First-principles data

Compound	Functional	Remark	Hole barrier [eV]
crystalline Zr/amorphous HfO2, with 7 O/nm² at the interface	r2SCAN with HSE06 band edges	a learned potential made the glass; doubtful	4.308
amorphous Si0.9Ga0.1O1.42N0.35 on a 4H-SiC substrate	r2SCAN with hybrid band edges	a learned potential made the glass	1.653
largely disordered Zr3Ti on amorphous ZrO2 with 4.5 O/nm² between them	r2SCAN with HSE06 band edges	a learned potential made the glass; doubtful	4.327
Zr3Au on amorphous HfO2	r2SCAN with HSE06 band edges	a learned potential made the glass; doubtful	4.379
Co3W/amorphous HfO2	r2SCAN with HSE06 band edges	a learned potential made the glass; doubtful	3.723
Mn3Ta/amorphous ZrO2	r2SCAN with HSE06 band edges	a learned potential made the glass; doubtful	3.766
amorphous Zr0.7Tm0.3O1.85 on 4H-SiC	r2SCAN with hybrid band edges	a learned potential made the glass; 4f levels left out	2.209
crystalline ScTiN2/amorphous HfO2, with 2 O/nm² at the interface	r2SCAN with HSE06 band edges	a learned potential made the glass; doubtful	3.799